Computed values

## WPb2F8 (space group P-1)
r2SCAN+U+rVV10 results
nearest neighbours (W–F): 1.94 Å
nearest neighbours (Pb–F): 2.29 Å

## NbN2F5 (space group Imm2)
r2SCAN+rVV10 results
nearest neighbours (N–N): 1.09 Å
nearest neighbours (Nb–F): 1.86 Å